Within PBEsol+DMFT at 600 K with a fixed double counting, paramagnetic, HfCoPdSn (space group F-43m) (double counting: fixed, bands: pbesol, kelvin: 600) is found to have a paramagnet's gap by DMFT of 0.0 eV, a mass enhancement by DMFT of 1.55, an electronic heat capacity coefficient γ by DMFT, per formula unit of 12.0 mJ/(mol K²), a paramagnet's largest lasting local moment along one axis by DMFT of 0.56 μB and a largest instantaneous local moment along one axis by DMFT of 1.46 μB.
Within r2SCAN meta-GGA, Cs2NaInH6 (space group Fm-3m) is found to have an energy above hull of 3 meV/atom, a cohesive energy of 2.10 eV/atom and a density of 3.92 g/cm³.
Sr3Ag2Sn4 (space group C2/m) was studied in r2SCAN meta-GGA, where its interband ε2 (0.5 eV) equals 23, its interband ε2 (0.75 eV) equals 23, its interband ε2 (1 eV) equals 14, its interband ε2 (1.25 eV) equals 16, its interband ε2 (1.5 eV) equals 14 and its interband ε2 (2 eV) equals 12.
La2SnO2S3 (space group Pnma) was studied in r2SCAN meta-GGA (remark: without LO-TO splitting), where its highest zone-center phonon frequency equals 519 cm-1.
Within r2SCAN meta-GGA, Ni6SnGe (space group P4/mmm) is found to have a bulk modulus of 199 GPa.
NbIr2Co (space group Ama2) was studied in GGA-PBEsol, where its volume equals 14 Å³/atom.
Ti2V4C3S3 (space group C2/c) was studied in r2SCAN meta-GGA, where its volume equals 12 Å³/atom.
Within r2SCAN+rVV10, Al28.7P8.1O63.2 glass (remark: a learned potential made the glass; this method failed its lab check; its conductivities tend to be low) is found to have a Allen-Feldman thermal conductivity at 300 K of 1.12 W/(m K) and a thermal diffusivity at 300 K of 0.506 mm²/s.
Within band alignment (HSE06, as a correction to r2SCAN), a (0001)-oriented LaHfSbO6 surface (space group P312) (atoms: as cut, against: SiC) is found to have a barrier for electrons from cubic SiC by HSE06 of 6.31 eV, a barrier for holes from cubic SiC by HSE06 of -3.27 eV and a limiting barrier from cubic SiC by HSE06 of -3.27 eV.
Within HSE06 hybrid DFT, Zn4OS3 (space group Pmn21) is found to have a calculated band gap of 2.9 eV.
Within r2SCAN+rVV10, Tl5InO4 (space group C2/m) is found to have a field gradient Vzz (In) of 5.47 ×10²¹ V/m², a field gradient's asymmetry (In) of 0.06, a quadrupole coupling size (In) of 102 MHz and a highest NQR line (In) of 17.0 MHz.
Within r2SCAN+rVV10, ordered Ca3As1.5P0.5 (space group P21/c) is found to have an elastic constant (C46) of -1.0 GPa.